Simulation summary

Calculations on ordered SrYO₂I₀.₅Br₀.₅ [P4mm] with GGA-PBEsol yield a unit-cell volume of 423.9 Å³ and a number of atoms in the cell of 20.

With r2SCAN meta-GGA, we obtain for CuAl3 [P4/mmm] a unit-cell volume of 58.44 Å³ and a number of atoms in the cell of 4.

Calculations on Rb₂AuH₅ [I4mm] with HSE06 hybrid DFT yield a unit-cell volume of 324.0 Å³, a number of atoms in the cell of 16 and a volume per atom of 20.25 Å³.

Calculations on Ta2GeSi3 [C2] with SevenNet-0 (machine-learned potential) yield a unit-cell volume of 183.2 Å³ and a number of formula units Z of 2.

With rev-vdW-DF2, we obtain for CdPbO₂ [P4/nmm] a unit-cell volume of 138.5 Å³ and a number of formula units Z of 2.

With BLYP, we obtain for NaNbO3 [Pm-3m] a unit-cell volume of 64.60 Å³ and a number of formula units Z of 1.

Calculations on ordered Ba₂SeBr₀.₅Cl₁.₅ [Cm] with r2SCAN meta-GGA yield a unit-cell volume of 704.8 Å³ and a number of atoms in the cell of 20.

With r2SCAN meta-GGA, we obtain for TlHSeO₃ [P-1] a unit-cell volume (Z = 2) of 185.2 Å³.

With r2SCAN meta-GGA, we obtain for Ba₂SnTe₄ [I-42m] a unit-cell volume (14 atoms) of 581.0 Å³.

Calculations on Rb2Au2SeS [Amm2] with HSE06 hybrid DFT yield a unit-cell volume of 397.7 Å³ and a number of formula units Z of 2.

With GGA-PBE, we obtain for Fe₄Pt₃Au [P4/mmm] a unit-cell volume of 114.2 Å³, a number of formula units Z of 1 and a volume per atom of 14.27 Å³.

With vdW-DF2, we obtain for BaMg2P2 [I4/mmm] a unit-cell volume (10 atoms) of 253.4 Å³ and a volume per atom of 25.34 Å³.

Calculations on CdAsP [I2₁2₁2₁] with HSEsol yield a unit-cell volume of 276.0 Å³ and a number of atoms in the cell of 12.

Calculations on BaZn₃SnN₄ [Cm] with r2SCAN meta-GGA yield a unit-cell volume of 253.8 Å³, a number of atoms in the cell of 18 and a volume per atom of 14.10 Å³.

With r2SCAN+rVV10, we obtain for TlCuHf₂Se₅ [Cmcm] a unit-cell volume (Z = 4) of 883.1 Å³.

Calculations on Cs₃TlCl₄ [I4/mmm] with PET-OMat-S+D3(BJ) (machine-learned potential) yield a unit-cell volume (Z = 2) of 640.2 Å³.

With r2SCAN meta-GGA, we obtain for Li₂PbGeS₃Se [Cm] a unit-cell volume of 348.8 Å³ and a number of atoms in the cell of 16.

Calculations on TiSn₃S₈ [R-3m] with GGA-PBEsol yield a unit-cell volume (hexagonal axes) of 797.8 Å³ and a number of formula units Z of 3.

With GGA-PBEsol, we obtain for double perovskite barium yttrium niobate a unit-cell volume of 594.8 Å³, a number of atoms in the cell of 40 and a volume per atom of 14.87 Å³.

Calculations on YCuSe₂ [P1] with r2SCAN meta-GGA yield a unit-cell volume of 192.6 Å³ and a number of atoms in the cell of 8.

Calculations on PbGe₂Si₂ [R3m] with r2SCAN meta-GGA yield a unit-cell volume (hexagonal axes, 30 atoms) of 745.6 Å³.

Calculations on BaAg2Sn2 [I4/mmm] with r2SCAN meta-GGA yield a unit-cell volume of 270.9 Å³ and a number of atoms in the cell of 10.

With r2SCAN meta-GGA, we obtain for AlBAs₂ [R3m] a unit-cell volume (hexagonal axes) of 219.6 Å³ and a number of formula units Z of 3.

With vdW-DF2, we obtain for Li6SbO5I [F-43m] a unit-cell volume of 712.0 Å³ and a number of atoms in the cell of 52.

With r2SCAN meta-GGA, we obtain for TaNb₂C₃ [Amm2] a unit-cell volume (12 atoms) of 138.8 Å³.

Calculations on SrAuO2 [C2/m] with HSE06 hybrid DFT yield a unit-cell volume (Z = 4) of 254.5 Å³.

With r2SCAN meta-GGA, we obtain for MgZn2-type KAu₂ a unit-cell volume of 273.6 Å³ and a number of formula units Z of 4.

Calculations on FeOs2O6 [P42/mnm] with r2SCAN+U yield a unit-cell volume of 192.6 Å³, a number of formula units Z of 2 and a volume per atom of 10.70 Å³.

With PBEsol+D3, we obtain for Mg₃HgTe₃Se [R3m] a unit-cell volume (hexagonal axes) of 736.1 Å³ and a number of formula units Z of 3.

Calculations on SrSnS₃ [Pm-3m] with DFT-LDA yield a unit-cell volume of 119.8 Å³ and a number of atoms in the cell of 5.

Calculations on Pd3CuSn4 [P-3m1] with GGA-PBE yield a unit-cell volume of 162.8 Å³ and a number of atoms in the cell of 8.

With r2SCAN meta-GGA, we obtain for Nb₅WOs₂ [P-4m2] a unit-cell volume (Z = 1) of 134.2 Å³ and a volume per atom of 16.77 Å³.